First-principles data

At the r²SCAN level, Y2Ni3Ru in R-3m, no. 166 shows an energy above the convex hull of 22 meV atom⁻¹, an atomization energy per atom of 5.09 eV per atom, a total density of states (TDOS) at EF of 0.74 per eV per atom, a bare Sommerfeld coefficient of 10.44 mJ/(mol K²) and a calculated density of 8.03 g/cm3.
At the r²SCAN level, Ag3Au4Ga in Immm, no. 71 shows an energy above the convex hull of 72 meV atom⁻¹, an atomization energy per atom of 3.18 eV per atom, a total density of states (TDOS) at EF of 0.28 per eV per atom, a bare Sommerfeld coefficient of 5.20 mJ/(mol K²), a calculated density of 14.15 g/cm3 and an E_form (SOC) of -0.042 eV per atom.
According to r²SCAN, Cs3Au2 in Pnma has an energy above the convex hull of 28 meV atom⁻¹, an atomization energy per atom of 2.05 eV per atom, a total density of states (TDOS) at EF of 0.83 per eV per atom, a bare Sommerfeld coefficient of 9.80 mJ/(mol K²), a calculated density of 5.42 g/cm3 and an E_form (SOC) of -0.235 eV per atom.
According to r²SCAN, LaScAu2 in P4/mmm, no. 123 has an energy above the convex hull of 42 meV atom⁻¹, an atomization energy per atom of 4.54 eV per atom, a total density of states (TDOS) at EF of 0.66 per eV per atom, a bare Sommerfeld coefficient of 6.20 mJ/(mol K²), a calculated density of 10.64 g/cm3 and an E_form (SOC) of -0.871 eV per atom.
According to PBEsol+DMFT, Ti2TaSi3 in P2/m has an electronic specific heat coefficient of 10.632 mJ/(mol K²).
At the r²SCAN level, SrRh2GaGe in P4/nmm, no. 129 shows an energy above the convex hull of 24 meV atom⁻¹, an atomization energy per atom of 4.66 eV per atom, a total density of states (TDOS) at EF of 0.40 per eV per atom, a bare Sommerfeld coefficient of 4.65 mJ/(mol K²) and a calculated density of 7.74 g/cm3.
At the r2SCAN+U level, Mg14NiMnO16 in Pmmm, no. 47 shows a heat capacity at 50 K and constant volume of 19 J/(mol K), a heat capacity at 100 K and constant volume of 144 J/(mol K), a heat capacity at 200 K and constant volume of 442 J/(mol K), a heat capacity at 298 K and constant volume of 595 J/(mol K), a heat capacity at 600 K and constant volume of 739 J/(mol K) and a heat capacity at 1000 K and constant volume of 778 J/(mol K).
According to r²SCAN, ZrCoGe3 in Cmmm, no. 65 has an energy above the convex hull of 60 meV atom⁻¹, an atomization energy per atom of 4.77 eV per atom, a total density of states (TDOS) at EF of 0.30 per eV per atom, a bare Sommerfeld coefficient of 3.50 mJ/(mol K²) and a calculated density of 7.42 g/cm3.
According to PBEsol+DMFT, Ni5Al in Pmmn, no. 59 has an electronic specific heat coefficient of 38.370 mJ/(mol K²).
According to a learned potential, harmonic, at constant volume, without any electrons' part, on a structure that the potential relaxed and DFT didn't, RbBiO3 in Pm-3m, no. 221 has a constant-volume heat capacity CV at 298 K (MLIP, harmonic approximation) of 109.0 J/(mol K).
At the r²SCAN level, Ba2PtSn6 in P-3m1, no. 164 shows an energy above the convex hull of 62 meV atom⁻¹, an atomization energy per atom of 3.83 eV per atom, a total density of states (TDOS) at EF of 0.38 per eV per atom, a bare Sommerfeld coefficient of 8.19 mJ/(mol K²), a calculated density of 7.46 g/cm3 and an E_form (SOC) of -0.570 eV per atom.
According to r²SCAN, D03 TbMg3 has an energy above the convex hull of 0.0 meV atom⁻¹, a total density of states (TDOS) at EF of 0.45 per eV per atom, a bare Sommerfeld coefficient of 4.24 mJ/(mol K²) and a calculated density of 3.95 g/cm3.
At the r²SCAN level, TaNb2Ir in Ama2 shows an energy above the convex hull of 0.0 meV atom⁻¹, an atomization energy per atom of 7.49 eV per atom, a total density of states (TDOS) at EF of 0.44 per eV per atom, a bare Sommerfeld coefficient of 4.16 mJ/(mol K²), a calculated density of 13.61 g/cm3 and an E_form (SOC) of -0.524 eV per atom.
According to r²SCAN, La4Ge3 in I-43d, no. 220 has a heat capacity at 50 K and constant volume of 88.2 J/(mol K), a heat capacity at 100 K and constant volume of 142.1 J/(mol K), a heat capacity at 200 K and constant volume of 165.2 J/(mol K), a heat capacity at 298 K and constant volume of 170.1 J/(mol K), a heat capacity at 600 K and constant volume of 173.6 J/(mol K) and a heat capacity at 1000 K and constant volume of 174.3 J/(mol K).
At the r²SCAN level, BiGeSbO6 in P-31c, no. 163 shows a vibrational entropy at 50 K of 15.3 J/(mol K), a vibrational entropy at 100 K of 47.7 J/(mol K), a vibrational entropy at 200 K of 115.2 J/(mol K), a vibrational entropy at 298 K of 174.6 J/(mol K), a vibrational entropy at 600 K of 307.8 J/(mol K) and a vibrational entropy at 1000 K of 416.7 J/(mol K).
According to r2SCAN+U+rVV10, CrOBr2 in Immm, no. 71 has an energy above the convex hull of 219 meV atom⁻¹, a total density of states (TDOS) at EF of 0.19 per eV per atom, a bare Sommerfeld coefficient of 1.76 mJ/(mol K²) and a calculated density of 4.67 g/cm3.
According to r²SCAN, La3Pt2Ga9 in Immm, no. 71 has an energy above the convex hull of 90 meV atom⁻¹, an atomization energy per atom of 4.24 eV per atom, a total density of states (TDOS) at EF of 0.34 per eV per atom, a bare Sommerfeld coefficient of 11.2 mJ/(mol K²), a calculated density of 8.55 g/cm3 and an E_form (SOC) of -0.760 eV per atom.
According to r²SCAN, CaMnGa3 in I-4m2, no. 119 has an energy above the convex hull of 28 meV atom⁻¹, an atomization energy per atom of 3.19 eV per atom, a total density of states (TDOS) at EF of 0.28 per eV per atom, a bare Sommerfeld coefficient of 3.25 mJ/(mol K²) and a calculated density of 5.24 g/cm3.
According to r²SCAN, Zn5SeS4 in I-4m2, no. 119 has a heat capacity at 50 K and constant volume of 63 J/(mol K), a heat capacity at 100 K and constant volume of 135 J/(mol K), a heat capacity at 200 K and constant volume of 205 J/(mol K), a heat capacity at 298 K and constant volume of 227 J/(mol K), a heat capacity at 600 K and constant volume of 244 J/(mol K) and a heat capacity at 1000 K and constant volume of 247 J/(mol K).
According to PBEsol+DMFT, Y2Fe2Ga in Immm, no. 71 (in the unit cell of Y2Ru2Ga) has an electronic specific heat coefficient of 50.15 mJ/(mol K²).
At the r²SCAN level, Sr5Pd2Sn in I4/mcm, no. 140 shows an energy above the convex hull of 14 meV atom⁻¹, an atomization energy per atom of 3.16 eV per atom, a total density of states (TDOS) at EF of 0.58 per eV per atom, a bare Sommerfeld coefficient of 10.96 mJ/(mol K²), a calculated density of 4.79 g/cm3 and an E_form (SOC) of -0.602 eV per atom.
At the PET-MAD, harmonic, at constant volume, on a structure that the potential relaxed and DFT didn't level, Sr2Mg3S5 in C2/m, no. 12 shows a constant-volume heat capacity CV at 298 K (MLIP, harmonic approximation) of 228 J/(mol K).
At the r2SCAN, harmonic level, Ta3W2B12 in Immm, no. 71 shows a vibrational contribution to the entropy at 298 K using the r²SCAN functional of 236 J/(mol K), a highest Γ-point phonon frequency without LO-TO splitting (r2SCAN) of 940 cm⁻¹, a frequency of the leading phonon instability in r²SCAN (negative, 0 if no mode is unstable) of 0 cm⁻¹, a min. optical phonon freq. at Γ (DFT-r2SCAN, neg. if imag.) of 91 cm⁻¹, an average phonon frequency ⟨ω⟩ calculated with r2SCAN of 502 cm⁻¹ and a ZPVE (r²SCAN) of 93.4 meV atom⁻¹.
According to r²SCAN, ZrAgGaAl in Pmmm has an energy above the convex hull of 82 meV atom⁻¹, an atomization energy per atom of 4.15 eV per atom, a total density of states (TDOS) at EF of 0.33 per eV per atom, a bare Sommerfeld coefficient of 3.08 mJ/(mol K²) and a calculated density of 7.00 g/cm3.
At the r²SCAN level, HfPdGa2 in Cmcm, no. 63 shows an energy above the convex hull of 16 meV atom⁻¹, an atomization energy per atom of 4.66 eV per atom, a total density of states (TDOS) at EF of 0.42 per eV per atom, a bare Sommerfeld coefficient of 4.00 mJ/(mol K²), a calculated density of 10.71 g/cm3 and an E_form (SOC) of -0.626 eV per atom.
At the r2SCAN, harmonic level, Sn3GeO5 in P2_1, no. 4 shows a r2SCAN ratio of the top to the bottom of the first phonon gap (1 if gapless) of 1.03, a ZPVE (r²SCAN) of 54.8 meV atom⁻¹ and a vibrational contribution to the entropy at 298 K using the r²SCAN functional of 241.2 J/(mol K).
According to r2SCAN+U, SrCoO3 in Pna21 has a vibrational entropy at 50 K of 8.0 J/(mol K), a vibrational entropy at 100 K of 27.0 J/(mol K), a vibrational entropy at 200 K of 66.5 J/(mol K), a vibrational entropy at 298 K of 101.0 J/(mol K), a vibrational entropy at 600 K of 176.0 J/(mol K) and a vibrational entropy at 1000 K of 236.5 J/(mol K).
At the r²SCAN level, LaGaOS2 in Pca21 shows a vibrational entropy at 50 K of 12.5 J/(mol K), a vibrational entropy at 100 K of 42.0 J/(mol K), a vibrational entropy at 200 K of 97.5 J/(mol K), a vibrational entropy at 298 K of 139.0 J/(mol K), a vibrational entropy at 600 K of 220.0 J/(mol K) and a vibrational entropy at 1000 K of 282.5 J/(mol K).
According to r²SCAN, PdAuSb2 in P-3m1 has an energy above the convex hull of 28 meV atom⁻¹, an atomization energy per atom of 3.38 eV per atom, a total density of states (TDOS) at EF of 0.39 per eV per atom, a bare Sommerfeld coefficient of 3.64 mJ/(mol K²), a calculated density of 10.21 g/cm3 and an E_form (SOC) of -0.226 eV per atom.
At the PBEsol+DMFT level, Ti2ZnN in Cmcm, no. 63 shows an electronic specific heat coefficient of 6.156 mJ/(mol K²).
At the r²SCAN level, Hf5Ge3N in P6_3/mcm, no. 193 shows an energy above the convex hull of 0.0 meV atom⁻¹, an atomization energy per atom of 6.42 eV per atom, a total density of states (TDOS) at EF of 0.32 per eV per atom, a bare Sommerfeld coefficient of 6.84 mJ/(mol K²), a calculated density of 12.44 g/cm3 and an E_form (SOC) of -1.063 eV per atom.
At the r²SCAN level, ScAu3Zn2 in P-3m1, no. 164 shows an energy above the convex hull of 45 meV atom⁻¹, an atomization energy per atom of 3.36 eV per atom, a total density of states (TDOS) at EF of 0.35 per eV per atom, a bare Sommerfeld coefficient of 4.92 mJ/(mol K²), a calculated density of 12.56 g/cm3 and an E_form (SOC) of -0.504 eV per atom.